[hybrid DFT (HSE06)] SrCaLa3AlO8 [Amm2]: unit-cell volume = 397.6 Å³, number of formula units Z = 2
[DFT (r2SCAN)] MgAl3 [P63/mmc]: unit-cell volume (8 atoms) = 138.4 Å³
[MACE-MPA-0 (machine-learned potential)] NbIrSi [Pnma]: unit-cell volume = 179.8 Å³, number of formula units Z = 4
[DFT (LDA)] ZrCl [R-3m]: unit-cell volume (hexagonal axes, Z = 6) = 253.2 Å³, volume per atom = 21.10 Å³
[DFT (r2SCAN)] MgZn2O3 [Cc]: unit-cell volume (24 atoms) = 283.2 Å³, volume per atom = 11.80 Å³
[r2SCAN+rVV10] RbAgTiCl6 [P312]: unit-cell volume (Z = 1) = 264.9 Å³
[hybrid DFT (HSE06)] Ca7Zn16GeSb16 [Cm]: unit-cell volume = 2042 Å³, number of formula units Z = 2
[DFT (PBEsol)] Ba2HfZrO6 [P4/mmm]: unit-cell volume = 144.4 Å³, number of formula units Z = 1